Calculated properties

r2SCAN+U run on Ag3Cr2F12 (C2/m) finished: total magnetic moment per formula unit = 3.00 μB